Within DFT (PBEsol), NbTi2O6 in P312 is found to have a unit cell volume (Z = 1) of 95.37 Å³.
Within MACE-MPA-0 (machine-learned potential), ZrGe<sub>2</sub>O<sub>6</sub> in C222 is found to have a unit cell volume (Z = 2) of 358.1 Å³ and a volume per atom of 19.90 Å³.
SrEu3Mg4 in P4/mmm was studied in HSE06 hybrid DFT, where its unit cell volume (Z = 1) equals 285.6 Å³.
Within r²SCAN+rVV10, C<sub>18</sub>H<sub>16</sub>ClN<sub>2</sub>OP in P-1 is found to have a unit cell volume of 802.6 Å³ and a number of formula units Z of 2.
Within r2SCAN meta-GGA, KNOF<sub>2</sub> in Pnma is found to have a unit cell volume of 310.0 Å³, a number of atoms in the cell of 20 and a volume per atom of 15.50 Å³.
Within DFT (PBE), TaNbO<sub>5</sub> in Cm is found to have a unit cell volume of 256.5 Å³ and a number of atoms in the cell of 14.
Within DFT-LDA, IrBiS in Pmn2<sub>1</sub> is found to have a unit cell volume (Z = 2) of 119.4 Å³.
Within HSE06 hybrid DFT, GaAsO4 in Cmcm is found to have a unit cell volume of 270.5 Å³ and a number of formula units Z of 4.
YAgO2 in P63/mmc was studied in HSE06 hybrid DFT, where its unit cell volume equals 131.9 Å³, its number of atoms in the cell equals 8 and its volume per atom equals 16.49 Å³.
Co<sub>5</sub>Ni in P2/m was studied in DFT (PBEsol), where its unit cell volume equals 62.24 Å³ and its number of atoms in the cell equals 6.
Within HSE06 hybrid DFT, Mg<sub>2</sub>ScCu in I4/mmm is found to have a unit cell volume of 317.7 Å³ and a number of atoms in the cell of 16.
Within revPBE, B2 RuAl in Pm-3m is found to have a unit cell volume (2 atoms) of 27.56 Å³.
Within DFT (PBEsol), CaSiTeO<sub>6</sub> in P312 is found to have a unit cell volume (9 atoms) of 106.6 Å³ and a volume per atom of 11.84 Å³.
Au<sub>3</sub>Cu<sub>3</sub>Sn<sub>2</sub> in P-6m2 was studied in DFT (PBEsol), where its unit cell volume (Z = 1) equals 133.0 Å³ and its volume per atom equals 16.63 Å³.
LiCu<sub>2</sub>P in P-3m1 was studied in r2SCAN meta-GGA, where its unit cell volume (8 atoms) equals 103.4 Å³.
Within r²SCAN+D3(BJ), C4H6N4O3Se2 in P-1 is found to have a unit cell volume (Z = 2) of 421.2 Å³ and a volume per atom of 11.09 Å³.
C<sub>3</sub>Si<sub>5</sub> in R3m was studied in GFN1-xTB (tight binding), where its unit cell volume (hexagonal axes) equals 328.7 Å³ and its number of formula units Z equals 3.
Within PET-OMat-S (machine-learned potential), gamma-VH<sub>2</sub> in Fm-3m is found to have a unit cell volume (12 atoms) of 74.79 Å³.
Within r2SCAN meta-GGA, BaAu<sub>4</sub>In<sub>2</sub>Ga in R-3m is found to have a unit cell volume (hexagonal axes) of 558.5 Å³ and a number of formula units Z of 3.
Within DFT (PBE), BaSrZrTiO6 in Pmm2 is found to have a unit cell volume (10 atoms) of 139.6 Å³.
Within SevenNet-l3i5+D3(BJ) (machine-learned potential), WSSe in R3m is found to have a unit cell volume (hexagonal axes) of 163.5 Å³ and a number of formula units Z of 3.
Sr<sub>14</sub>Ni<sub>7</sub>O<sub>27</sub> in P321 was studied in r2SCAN meta-GGA, where its unit cell volume (Z = 1) equals 630.2 Å³ and its volume per atom equals 13.13 Å³.
Tl<sub>2</sub>TiCl<sub>6</sub> in Fm-3m was studied in r²SCAN+rVV10, where its unit cell volume (36 atoms) equals 915.1 Å³.
Within SCAN+rVV10, ZnCN<sub>2</sub> in R-3m is found to have a unit cell volume (hexagonal axes) of 125.2 Å³ and a number of atoms in the cell of 12.